First-principles data

- Y5Zn (space group P4/mmm, No. 123): MACE-MPA-0 (machine-learned potential) unit cell volume 175.8 Å³, number of atoms in the cell 6
- ZrTaC2 (space group R-3m, No. 166): r2SCAN meta-GGA unit cell volume (hexagonal axes, Z = 3) 143.8 Å³, volume per atom 11.98 Å³